[r²SCAN] RbKCuAs in P21/m: unit-cell volume = 234.8 Å³, number of formula units Z = 2
[r²SCAN] Sr3Pd2As3 in Cmcm: unit-cell volume = 789.1 Å³, number of atoms in the cell = 32
[r²SCAN] Rb2ZrCl2I4 in C2/m: unit-cell volume = 697.9 Å³, number of atoms in the cell = 18, volume per atom = 38.77 Å³
[r2SCAN+rVV10] In5Se6 in C2/m: unit-cell volume = 553.1 Å³, number of formula units Z = 2, volume per atom = 25.14 Å³
[rigid-ion Morse (force field)] SiGeO4 in P63mc: unit-cell volume (12 atoms) = 226.3 Å³
[GGA-PBE] ilmenite-type MnSnO3: unit-cell volume (hexagonal axes) = 371.7 Å³, number of atoms in the cell = 30
[r2SCAN+rVV10] KNaCeCl6 in P-31c: unit-cell volume = 551.5 Å³, number of atoms in the cell = 18
[r²SCAN] Mn2Co4GeSi in R-3m: unit-cell volume (hexagonal axes) = 268.3 Å³, number of formula units Z = 3, volume per atom = 11.18 Å³
[r²SCAN] CeYW2N6 in Cm: unit-cell volume (20 atoms) = 246.0 Å³
[r²SCAN] Cu2GaBS4 in I-4: unit-cell volume = 260.0 Å³, number of atoms in the cell = 16
[OFR2] AuCd-type NbPt: unit-cell volume = 63.92 Å³, number of formula units Z = 2
[rev-vdW-DF2] GaN in P63/mmc: unit-cell volume = 62.72 Å³, number of formula units Z = 2, volume per atom = 15.68 Å³
[SevenNet-l3i5 (machine-learned potential)] TiCoGeSi3 in C2: unit-cell volume (Z = 2) = 162.9 Å³
[r²SCAN] Au2Pd2In in C2/m: unit-cell volume (10 atoms) = 168.9 Å³
[r²SCAN] Na3LuSb2F12 in Pc: unit-cell volume (Z = 2) = 465.5 Å³
[r2SCAN+D3(BJ)] Ca2SrSn2O7 in I4/mmm: unit-cell volume (Z = 2) = 322.6 Å³, volume per atom = 13.44 Å³
[HSE] Ba3TiSn2O9 in P-3m1: unit-cell volume = 202.6 Å³, number of atoms in the cell = 15
[r²SCAN] SiO2 in P6222: unit-cell volume = 122.8 Å³, number of atoms in the cell = 9
[GGA-PBE] RbICl in I4/mmm: unit-cell volume (Z = 4) = 672.2 Å³
[GGA-PBE] BaSrRuSnO6 in I-4: unit-cell volume = 273.6 Å³, number of formula units Z = 2
[rVV10] CI4 in C2/c: unit-cell volume = 744.2 Å³, number of formula units Z = 4
[r²SCAN] La4O4BrCl3 in P4mm: unit-cell volume (12 atoms) = 242.2 Å³
[GGA-PBEsol] Hf5VC6 in C2/m: unit-cell volume = 280.3 Å³, number of atoms in the cell = 24, volume per atom = 11.68 Å³
[SevenNet-0 (machine-learned potential)] Zr2ZnC in P63/mmc: unit-cell volume (8 atoms) = 138.2 Å³